Simulation summary

r2SCAN+U gives Ca2 Ir1 Ni1 O6 in C2/m, No. 12 a bandgap pressure coefficient α_P of -2.9 meV/GPa, a calculated band gap volume deformation potential of 0.44 eV, a calculated volume deformation potential of the minimum direct band gap of 0.46 eV, a volume dependence of the magnetic moment, ∂ln m/∂ln V of 0.26 and a bulk modulus of elasticity of 153 GPa.

r²SCAN predicts that α-Ca(BH4)2 in Fddd, No. 70 has a bandgap pressure coefficient α_P of -141 meV/GPa, a calculated band gap volume deformation potential of 2.80 eV, a calculated volume deformation potential of the minimum direct band gap of 2.80 eV and a bulk modulus of elasticity of 19.9 GPa.

r2SCAN+rVV10 predicts that C30H32Cl2Cu2N6O2S2 in C2/m, No. 12 has a bandgap pressure coefficient α_P of -8.4 meV/GPa, a calculated band gap volume deformation potential of 0.11 eV, a calculated volume deformation potential of the minimum direct band gap of 0.16 eV and a bulk modulus of elasticity of 13.4 GPa.

r²SCAN gives ordered Mg0.8Hg0.2S in R3m, No. 160 a bandgap pressure coefficient α_P of 41.9 meV/GPa, a calculated band gap volume deformation potential of -2.49 eV, a calculated volume deformation potential of the minimum direct band gap of -2.49 eV and a bulk modulus of elasticity of 59.4 GPa.

r²SCAN gives Gd2B4O9 in P-1 a bandgap pressure coefficient α_P of 50.4 meV/GPa, a calculated band gap volume deformation potential of -7.76 eV, a calculated volume deformation potential of the minimum direct band gap of -7.81 eV, a volume dependence of the magnetic moment, ∂ln m/∂ln V of 0.01 and a bulk modulus of elasticity of 154 GPa.